Calculated properties

According to r2SCAN, PdNa2F4 [P2_1/c] has a minimum palladium–fluorine bond distance d_min of 1.98 Å and a minimum sodium–fluorine bond distance d_min of 2.24 Å.